DFT results

formula, space group, method, mean Bader charge (Pt) [e], mean Bader charge (Zn) [e], mean Bader charge (Al) [e]
Pt3Zn2Al, P-3m1, r2SCAN, -1.18, 0.68, 2.18